Task: estimate the DFT (r2SCAN) result for Nb2Mn [P42/mnm].
Answer: compression modulus 150 GPa

Task: estimate the r2SCAN+U result for NiPtO4 [I41md].
Answer: compression modulus 195 GPa

Task: estimate the DFT (r2SCAN) result for lanthanum palladium germanide (La4Pd12Ge) [#229].
Answer: compression modulus 123 GPa

Q: What does DFT (r2SCAN) give for bismuth copper oxide (Bi2CuO4) [#139]?
A: The compression modulus is 147 GPa.